Simulation summary

r²SCAN predicts that Co3PtSc4 (R-3m) has a magnetic moment of 1.38 μB/formula unit.

r²SCAN predicts that LiNi2FeO4 (P-421m) has a total magnetic moment per formula unit of 0.00 μB.

r²SCAN predicts that CrN5Nb4 (C2/m) (remark: another spin order may be lower) has a total magnetic moment per formula unit of 2.55 μB.

r2SCAN+rVV10 predicts that KO8V3 (P2_1/m) has a total magnetic moment of 0.00 μB per formula unit.

r2SCAN+rVV10 gives K2PaSe6Y2 (C2/m) a total magnetization per formula unit of 1.00 μB.

r²SCAN predicts that Co2Fe9Pd (P4/mmm) (remark: another spin order may be lower) has a magnetic moment of 28.55 μB/formula unit.

r2SCAN+rVV10 predicts that F8MgTl2 (C2/m) has a net moment per formula unit of 0.00 μB.

r²SCAN predicts that Co4Ge4Mn5Ti2V (P-42m) has a total magnetic moment of 4.0 μB per formula unit.

r²SCAN predicts that N3Sr3W (P6_3/m) has a total spin moment of 0.00 μB per formula unit.

r2SCAN+U gives Ce3O7Zr (Cmcm) a total spin moment per formula unit of 2.00 μB.

r²SCAN predicts that CdInPSe (R3m) has a magnetic moment of 0.00 μB per formula unit.

r²SCAN gives Mn2CoInC (P4/mmm) a total magnetization per formula unit of 7.72 μB.

r²SCAN predicts that InNaPb2 (P4/mmm) has a net moment per formula unit of 0.00 μB.

r²SCAN gives Ba3Nb2O9Sr (P6_3/m) a M_tot of 0.00 μB per formula unit.

r²SCAN predicts that FeNi3Si2 (P-3m1) has a net moment of 0.00 μB/formula unit.

GGA-PBE predicts that SnSrTe2 (P2_12_12_1) has a net magnetic moment of 0.00 μB per formula unit.

r²SCAN predicts that La4SnCSb (Cmcm) has a net moment per formula unit of 0.45 μB.

GGA-PBEsol gives AgAu3Pd4V4 (C2) (remark: doubtful) a M_tot of 0.08 μB per formula unit.

r²SCAN predicts that AsCoTi2 (P2_1/m) has a magnetic moment per formula unit of 0.00 μB.

GGA-PBEsol gives NiO6P2 (C2/m) (remark: another spin order may be lower) a magnetic moment per formula unit of 2.00 μB.

r²SCAN predicts that CrPd6Rh (P4/mmm) (remark: not the ground state; doubtful) has a magnetic moment of 1.20 μB/formula unit.

vdW-DF-cx gives CeOs4P12 (Im-3) a M_tot of 0.00 μB per formula unit.

rVV10 gives C15 LuFe2 (Fd-3m) a magnetic moment per formula unit of 2.87 μB.

r2SCAN+rVV10 gives AuBaGdSe3 (Cmcm) (remark: the magnetic order is undecided) a net magnetic moment of 0.00 μB/formula unit.